At the r²SCAN+rVV10 level, Zr6FeCl14 in Cmce, no. 64 (at a temperature of 600 K) shows a wavenumber below which vibrational modes carry 50% of the heat current of 27 cm⁻¹ and a wavenumber below which vibrational modes carry 90% of the heat current of 58 cm⁻¹.
According to r2SCAN meta-GGA, InGa3P2Bi2 in Amm2, no. 38 has a cell length a of 4.247 Å, a b-axis lattice constant of 8.405 Å, a c of 12.15 Å, a density of 6.153 g cm⁻³, an average nearest-neighbour interatomic distance of 2.527 Å and an average bond length from Ga to its 4 closest atoms of 2.583 Å.